Crystal, Space group, Method, Result
ZrCu8In3, R3m, r²SCAN, unscreened free-electron (Drude) plasma energy 3.41 eV; lowest-energy plasmon 13.43 eV; plasmonic FOM (−Re ε/Im ε) at 633 nm 0.58; percentage of solar radiation absorbed by an opaque slab 32 %; luminous transmittance of a 10 nm thick film 19 %; spectral width of the hyperbolic regime 0.00 eV
GaFe2Si, #221, r²SCAN, unscreened free-electron (Drude) plasma energy 4.87 eV; lowest-energy plasmon 21.74 eV; percentage of solar radiation absorbed by an opaque slab 49 %; luminous transmittance of a 10 nm thick film 26 %; absorptive part ε_2 of the interband dielectric function averaged from 800 to 2500 nm 8.1